DFT results

* K3Mg2AsO6 in C2/m: r2SCAN energy above hull 217 meV/atom, cohesive energy 4.18 eV/atom, density 3.81 g/cm³
* Ni5O4(AsO4)2 in C2/m: r2SCAN gain of a non-collinear order over the lowest collinear one 0.0 meV per magnetic atom, gain of a non-collinear order with the crystal held 0.0 meV per magnetic atom, gain of a non-coplanar order over the lowest flat or collinear one 0.0 meV per magnetic atom, gain of the lowest order found, collinear or not, over the try's own 0.0 meV per magnetic atom, net moment per magnetic atom with spins free to turn 0.00 μB, magnetisation with spins free to turn 0.00 T
* Mg3Ga7 in C2/m, no. 12: r2SCAN absorption of a small sphere in water (400 to 700 nm) 4.1 μm²/μm³, absorption of a small sphere in water (700 to 1350 nm) 1.0 μm²/μm³
* HfGa2-type TiAl2, Ni-on-Ti substitution, site fraction 1/8: OFR2 (remark: doubtful: it includes the strain energy of another functional's geometry) substitution energy 1.0 eV
* TaVSe4 in C2/m: r2SCAN+rVV10 mean Bader basin volume (Ta) 13.1 Å³, mean Bader basin volume (V) 10.1 Å³, mean Bader basin volume (Se) 27.0 Å³
* Ti6In2P in P-62m, no. 189: r2SCAN formation energy -0.5 eV/atom
* La2PdPt3Si4 in P-4m2, no. 115: r2SCAN width of hyperbolic range 0.00 eV, mean interband ε2 from 800 to 2500 nm 32
* Ba2Ga4SnGe3 in P-4m2, no. 115: HSE06 calculated band gap 0.0 eV
* KMnFe2Br8 in P1, no. 1: r2SCAN+U+rVV10 site moments (Mn) -4.46 μB
* Ti2Co3In in P4/mmm, no. 123: r2SCAN formation energy -0.3 eV/atom
* BaCaLa2Ir in P4/mmm: PET-OMAD-S (machine-learned potential) (remark: without LO-TO splitting) highest zone-center phonon 188 cm-1
* ZrMn4Al8 in I4/mmm, no. 139: r2SCAN bulk modulus 111 GPa